Calculated properties

V2MoPd [P4/mmm] | DFT (r2SCAN) | calculated E_gap: 0.00 eV
ternary skutterudite Ge3Ir2Se3 [R-3] | hybrid DFT (HSE06) | calculated E_gap: 1.40 eV
Sn2Cu2Ca3P4 [P-3m1] | hybrid DFT (HSE06) | calculated E_gap: 0.24 eV
ZnCu2Cl4 [I-42m] | DFT (r2SCAN) | calculated E_gap: 1.72 eV